Zr$_2$Rh$_4$AlPb [R-3m] by DFT (r2SCAN) -> unit cell volume (hexagonal axes, Z = 3) 403.4 Å³
IrTeBr [R3m] by DFT-LDA -> unit cell volume (hexagonal axes) 221.8 Å³, number of atoms in the cell 9
FeNiB$_2$ [Amm2] by PET-OMat-S (machine-learned potential) -> unit cell volume 63.63 Å³, number of formula units Z 2
SrLiZn [P4/nmm] by hybrid DFT (HSE06) (remark: doubtful: it relaxed to a cell whose proportions differ from the given one's by over 8%) -> unit cell volume 169.4 Å³, number of atoms in the cell 6, volume per atom 28.24 Å³
LiHSe [Cc] by optB88-vdW -> unit cell volume (Z = 4) 218.0 Å³
CuCdPS$_4$ [P-42c] by DFT (r2SCAN) -> unit cell volume 307.9 Å³, number of atoms in the cell 14
Sc$_2$C [R-3m] by DFT (r2SCAN) -> unit cell volume (hexagonal axes) 159.7 Å³, number of atoms in the cell 9
BaCrO3 [R-3m] by DFT (r2SCAN) -> unit cell volume (hexagonal axes, 45 atoms) 582.8 Å³